Task: estimate the r2SCAN meta-GGA result for TlAgS in P4/nmm.
Answer: unit cell volume 143.8 Å³, number of formula units Z 2 and volume per atom 23.96 Å³

Task: estimate the DFT (PBEsol) result for BaPb2F6 in Immm, orthorhombic.
Answer: unit cell volume (Z = 2) 320.4 Å³ and volume per atom 17.80 Å³

Q: What does DFT (PBEsol) give for GeSi4C in P3m1, trigonal?
A: The cell volume V is 104.1 Å³ and the number of atoms in the cell is 6.

Q: What does DFT (PBEsol) give for BN in Fm-3m?
A: The cell volume V (8 atoms) is 42.28 Å³.

Q: What does r2SCAN meta-GGA give for PbMg2Se2Te in P3m1, trigonal?
A: The conventional cell volume (6 atoms) is 151.1 Å³.

Q: What does SevenNet-0 (machine-learned potential) give for CsRbO2 in Imm2, orthorhombic?
A: The volume of the conventional unit cell is 207.1 Å³, the number of formula units Z is 2 and the volume per atom is 25.89 Å³.

Task: estimate the DFT (PBE) result for MoSi3C4 in Cm, monoclinic.
Answer: unit cell volume (32 atoms) 358.6 Å³ and volume per atom 11.21 Å³

Task: estimate the r2SCAN+U result for Ag2CuO4 in P-1, triclinic.
Answer: conventional cell volume 95.97 Å³ and number of formula units Z 1

Task: estimate the HSE06+D3 result for ScGaTe3 in Cmc21.
Answer: volume of the conventional unit cell (20 atoms) 584.2 Å³ and volume per atom 29.21 Å³

Q: What does PET-OMat-S (machine-learned potential) give for Be3SbBi in Pmm2, orthorhombic?
A: The volume of the unit cell is 99.76 Å³ and the number of atoms in the cell is 5.

Task: estimate the r2SCAN+SOC result for LaAg3Ga in Cm, monoclinic (remark: doubtful: it relaxed to a cell whose proportions differ from the given one's by over 8%).
Answer: cell volume V (10 atoms) 215.5 Å³

Q: What does r2SCAN+U give for CoMn2OsO6 in P21/c?
A: The cell volume (20 atoms) is 211.6 Å³.

Q: What does HSE06 hybrid DFT give for RuAuSn4 in P4/mmm?
A: The conventional cell volume is 135.7 Å³ and the number of atoms in the cell is 6.

Q: What does r2SCAN meta-GGA give for Cr3Al2Ge4 in Pmmn, orthorhombic?
A: The unit cell volume (18 atoms) is 282.2 Å³.

Q: What does r2SCAN+rVV10 give for MgCdZn2Se4 in I-4, tetragonal?
A: The cell volume V is 395.2 Å³, the number of formula units Z is 2 and the volume per atom is 24.70 Å³.

Q: What does r2SCAN meta-GGA give for Ti2GaSi in P21, monoclinic?
A: The conventional cell volume (40 atoms) is 618.8 Å³.